Computed values

Ca3Fe3SbSi2O14 (#150); r2SCAN+U; minimum Si–O interatomic distance: 1.60 Å; minimum Fe–O interatomic distance: 1.88 Å; minimum Sb–O interatomic distance: 1.98 Å; minimum Ca–O interatomic distance: 2.37 Å